Computed values

BiSiTe3 (R-3) by r2SCAN+rVV10 → vib. entropy (50 K) 45.5 J/(mol K), vib. entropy (100 K) 100.5 J/(mol K), vib. entropy (200 K) 172.0 J/(mol K), vib. entropy (298 K) 218.0 J/(mol K), vib. entropy (600 K) 302.5 J/(mol K), vib. entropy (1000 K) 365.5 J/(mol K)
HfTiN2 (I41/amd) by r2SCAN → vib. entropy (50 K) 3.6 J/(mol K), vib. entropy (100 K) 18.4 J/(mol K), vib. entropy (200 K) 50.4 J/(mol K), vib. entropy (298 K) 78.0 J/(mol K), vib. entropy (600 K) 138.4 J/(mol K), vib. entropy (1000 K) 187.2 J/(mol K)